Simulation summary

With spin-polarised G₀W₀@r2SCAN (with r2SCAN+U's spin-orbit coupling added), we obtain for RbFeSiO₄ (No. 159) (start: r²SCAN) a r2SCAN+G0W0 band gap with SOC of 5.24 eV, a splitting between majority- and minority-spin CBMs in r²SCAN-based G0W0 with spin-orbit interaction of 0.00 eV and an energy of the lowest unoccupied d level above the conduction band minimum (G0W0 on r2SCAN, with SOC) of 0.00 eV.
With spin-polarised G₀W₀@r2SCAN (with PBEsol+U's spin-orbit coupling added), we obtain for V₃(BO₃)₂ (No. 58) (start: r²SCAN) a r2SCAN+G0W0 band gap with SOC of 3.40 eV, a splitting between majority- and minority-spin CBMs in r²SCAN-based G0W0 with spin-orbit interaction of 0.00 eV and an energy of the lowest unoccupied d level above the conduction band minimum (G0W0 on r2SCAN, with SOC) of 0.26 eV.